Simulation summary

ordered CdS0.5Te0.5 [P-4m2]; PET-MAD-S 1.6 (machine-learned potential); average volume per atom 30.0 Å^3/atom